Computed values

ScCoGa₅ (P4/mmm) by DFT (r2SCAN) -> unit cell volume (7 atoms) 110.3 Å³, volume per atom 15.76 Å³
NiPd (P4mm) by MACE-MPA-0 (machine-learned potential) -> unit cell volume 79.56 Å³, number of atoms in the cell 6
ZnInSbF₆ (P3) by r2SCAN+rVV10 -> unit cell volume (9 atoms) 145.2 Å³, volume per atom 16.13 Å³
FeRu3Al12 (Amm2) by DFT (PBEsol) -> unit cell volume (32 atoms) 533.6 Å³
Na₂Ta₂SeS₃ (P3m1) by r2SCAN+rVV10+SOC -> unit cell volume 144.2 Å³, number of atoms in the cell 8, volume per atom 18.03 Å³
BeZnS2 (P-4m2) by PET-OMat-S (machine-learned potential) -> unit cell volume 68.78 Å³, number of formula units Z 1
Na₃NbO₄ (C2/m) by DFT (r2SCAN) -> unit cell volume (Z = 8) 774.4 Å³, volume per atom 12.10 Å³
MgTa₂Ru₅B₂ (P4/mbm) by DFT (r2SCAN) -> unit cell volume 258.8 Å³, number of formula units Z 2
Cs₂TeI₆ (Fm3̄m) by DFT (PBE) -> unit cell volume (36 atoms) 1769 Å³
Pb₂CdSnS₄ (P2/m) by DFT (PBEsol) -> unit cell volume (8 atoms) 188.9 Å³
LaOs₄Bi₁₂ (Im3̄) by DFT (PBE) -> unit cell volume (Z = 2) 950.5 Å³
Ba₄AlInSn₂As₂ (Pm) by PET-OMAD-S (machine-learned potential) -> unit cell volume 354.9 Å³, number of atoms in the cell 10
ScBr₂I (Cmcm) by OFR2 -> unit cell volume (16 atoms) 502.2 Å³, volume per atom 31.39 Å³
CaVZnF₆ (P312) by DFT (r2SCAN) -> unit cell volume 118.9 Å³, number of atoms in the cell 9
Si₃C₂Sn (Cm) by DFT (PBEsol) -> unit cell volume 186.6 Å³, number of formula units Z 2
CuIn₂AsTe₂ (Imm2) by r2SCAN+rVV10 -> unit cell volume 352.6 Å³, number of formula units Z 2
GeSi₃ (P3m1) by DFT (r2SCAN) -> unit cell volume 82.73 Å³, number of formula units Z 1
CaZrTi₂O₇ (C2) by DFT (r2SCAN) -> unit cell volume (Z = 2) 309.3 Å³
Sn3Ge5 (P3m1) by GFN1-xTB (tight binding) -> unit cell volume (8 atoms) 218.9 Å³
YWB₄ (P6/mmm) by DFT (r2SCAN) -> unit cell volume 60.18 Å³, number of formula units Z 1
Rh3B (Cmcm) by DFT (r2SCAN) -> unit cell volume (16 atoms) 192.0 Å³, volume per atom 12.00 Å³
BaCu₉Sn₄ (I4/mcm) by DFT (r2SCAN) -> unit cell volume 940.2 Å³, number of atoms in the cell 56, volume per atom 16.79 Å³
löllingite (FeAs₂) by DFT (r2SCAN) -> unit cell volume 89.88 Å³, number of formula units Z 2
WRh₃ (P6₃/mmc) by DFT (PBE) -> unit cell volume (Z = 2) 115.3 Å³
TaC (F4̄3m) by PET-MAD-S 1.6 (machine-learned potential) -> unit cell volume 111.8 Å³, number of formula units Z 4
MgOsO3 (R-3) by PET-OMat-S (machine-learned potential) -> unit cell volume (hexagonal axes) 324.5 Å³, number of formula units Z 6
Pb3SeTe2 (P-3m1) by DFT-LDA -> unit cell volume 183.5 Å³, number of atoms in the cell 6
AgAl₇ (P2/m) by DFT (PBEsol) -> unit cell volume 130.0 Å³, number of formula units Z 1
BaLuTe₂Cl (P4/mmm) by hybrid DFT (HSE06) -> unit cell volume 176.5 Å³, number of formula units Z 1, volume per atom 35.31 Å³
Al₈P₃As₅ (Pm) by DFT (PBEsol) -> unit cell volume 351.4 Å³, number of formula units Z 1
CrMoB (P4/nbm) by DFT (r2SCAN) -> unit cell volume (24 atoms) 257.4 Å³
NbAu2 (Immm) by hybrid DFT (HSE06) -> unit cell volume 102.6 Å³, number of formula units Z 2